Calculated properties

Crystal  Symmetry  Method  Cv (T = 50 K) [J/(mol K)]  Cv (T = 100 K) [J/(mol K)]  Cv (T = 200 K) [J/(mol K)]  Cv (T = 298 K) [J/(mol K)]  Cv (T = 600 K) [J/(mol K)]  Cv (T = 1000 K) [J/(mol K)]
V$_{3}$NiO$_{8}$  P1  r2SCAN+U  22  78  169  218  272  289